compound  space group  case  functional  remark  result  experiment
1T-hafnium(IV) sulfide  No. 164  2D slab, N = 3 layers  PET-OMat-S+D3(BJ) (machine-learned potential)  -  cleavage energy 0.43 J/m²  -
KTaW2O9  P3m1  -  r2SCAN meta-GGA  -  static dielectric constant 34.7  -
BAs, doped with 10^18 cm⁻³ Be, grown at 900 °C with anion share 1  -  -  VASP (PBEsol with hybrid band edges)  in holes, at the solubility limit  log10 of the doping limit per cm³ 19.22  -
alpha-germanium(II) telluride  -  (0001)-plane biaxial strain: -2%  PBE0@PBE  -  calculated band gap 1.08 eV  unstrained GeTe (R3m): optical gap = 0.5 eV
Mg2(OH)3Br  No. 11  -  DFT (PBE)  -  volume 12.7 Å³ per atom  -
Ti2NbAl  No. 225  -  PBEsol, at 300 K with vibrations  -  volume at 300 K with vibrations by PBEsol 16.47 Å³ per atom  -
ScZrN2  No. 123  -  DFT (PBEsol)  -  density 5.96 g/cm³; states at Fermi level 0.22 per eV per atom  -
carborundum (SiC)  No. 156  -  DFT (PBEsol)  -  shear modulus (Hill average) 167.1 GPa; Young's modulus (Hill average) 394.5 GPa; elastic constant C11 478.9 GPa; elastic constant C12 87.19 GPa; elastic constant C13 54.34 GPa  SiC (phase not stated): shear modulus = 179 GPa (298 K), Young's modulus = 480 GPa (fibre)
KTcSe4  I41/a  -  r2SCAN meta-GGA  -  density 3.875 g/cm³; mean distance to the nearest neighbour 2.452 Å; lattice constant a 6.591 Å; lattice constant c 17.87 Å; mean distance from the Se site to its first shell of neighbours 2.263 Å  -
hexagonal BaAl2O4  P63  -  HSE06 hybrid DFT  -  formation energy -3.17 eV per atom  BaAl2O4 (hexagonal, P63): formation enthalpy = -2324.2 kJ/mol (298 K)
NaHg2  No. 191  -  DFT (PBEsol)  -  net magnetic moment 0.00 μB per atom  -
ordered Cs0.25K0.75I  No. 221  -  PET-OMAD-S (machine-learned potential)  -  bulk modulus 12 GPa  -
BaPdIn2  Cmcm  -  r2SCAN meta-GGA  -  density 7.19 g/cm³; energy above competing phases -15 meV/atom; cohesive energy 3.42 eV/atom; states at Fermi level 0.43 per eV per atom  -
LiCu2P2  No. 139  -  DFT (PBEsol)  -  density of states within about 0.2 eV of the Fermi level 0.189 states/eV per atom; Drude plasma energy (mean over directions) 4.870 eV; Drude plasma energy (in the basal plane) 4.806 eV; Drude plasma energy (along c) 4.995 eV; resistivity times mean free path, ρλ (mean over directions) 17.05 10⁻¹⁶ Ω m²; resistivity times mean free path, ρλ (in the basal plane) 17.45 10⁻¹⁶ Ω m²  -
AlBN2  No. 160  -  HSE06@PBE  -  calculated smallest direct gap 5.362 eV  -
Li3AlCrN4  P-42m  -  r2SCAN meta-GGA  -  density 3.00 g/cm³; cohesive energy 4.08 eV/atom  -